## Ag2HgGeTe2S2 in C2
r2SCAN results
total magnetic moment: 0.00 μB per formula unit

## CrTiZrN3 in Imm2
PBE results
remark: another spin order may be lower
magnetic moment per formula unit: 2.16 μB

## VMn3Ge2C2 in P3m1
AM05 results
remark: another spin order may be lower
total magnetic moment per formula unit: 5.51 μB

## Mg16Sn15RuO48 in R3
r²SCANh results
remark: the magnetic order is undecided
total magnetic moment per formula unit: 2.00 μB

## Co2VGa in Fm-3m
HSEsol results
magnetic moment: 2.0 μB per formula unit

## KVW3O12 in R3
r2SCAN results
total magnetic moment: 0.00 μB per formula unit

## Th2Zn17 in R-3m
r2SCAN results
net moment: 0.00 μB/formula unit

## NaNb2Se4 in P3m1
r²SCAN+rVV10 results
total spin moment: 0.00 μB/formula unit

## ZrAgZn in P6_3/mmc
r2SCAN results
net moment per formula unit: 0.00 μB

## La3IrSb in Pnma
r²SCAN+rVV10 results
net magnetic moment: 0.43 μB/formula unit

## MnAu3Mg in P2_1/m
HSE06 results
remark: another spin order may be lower
net magnetic moment: 4.53 μB per formula unit

## TeSeO4 in Ima2
r2SCAN results
magnetic moment: 0.00 μB per formula unit

## MgMnP in P4/nmm
HSE06 results
remark: other calculations of this phase find no net moment
magnetic moment: 4.00 μB per formula unit

## SrPtBi in F-43m
r2SCAN results
total spin moment: 0.00 μB per formula unit

## Ba2Sr6Mg in Immm
r2SCAN results
magnetic moment: 0.00 μB per formula unit

## Na4(BH4)3Br in P-42m
r²SCAN+rVV10 results
net moment per formula unit: 0.00 μB

## Eu2Os3Ga10 in P4/mbm
PBE+U results
magnetic moment: 0.00 μB per formula unit

## In7GaO12 in C2/c
HSE06 results
magnetic moment: 0.00 μB/formula unit

## MoIn16Al16Sb31 in Cmm2
r²SCAN+rVV10 results
magnetic moment per formula unit: 0.00 μB

## Ag2BeSnS4 in I-42m
r2SCAN results
total magnetic moment per formula unit: 0.00 μB

## Co2PdPtNi2 in P3m1
PBE+rVV10L results
remark: another spin order may be lower
magnetic moment: 5.47 μB/formula unit

## lead titanium oxide in R3m
r2SCAN results
total magnetic moment: 0.00 μB/formula unit

## KYbW2O8 in C2/c
r²SCANh results
remark: in its own antiferromagnetic order
total spin moment: 0.00 μB/formula unit

## VSbS3 in P3m1
rev-vdW-DF2 results
remark: another spin order may be lower
magnetic moment: 2.0 μB per formula unit